CoMnSn (space group No. 194) | SCAN | magnetic moment per formula unit: 4.40 μB